Computed values

Formula & Symmetry & Functional & Electron affinity of an isolated layer [eV] & Layer thickness between outermost atomic planes [Å] & Interlayer distance in the bulk crystal [Å] & Minimum interlayer atom–atom distance [Å] \\
\hline
Al2Te5 & C2/m & r²SCAN+rVV10 & 3.58 & 4.10 & 6.81 & 4.09 \\
GaRhO$_3$ & Cmc2$_1$, No. 36 & r²SCAN+rVV10 & 4.05 & 5.24 & 6.84 & 2.73 \\
Sb2AsSe2 & C2/m & r²SCAN+rVV10 & 3.60 & 2.68 & 5.57 & 3.53 \\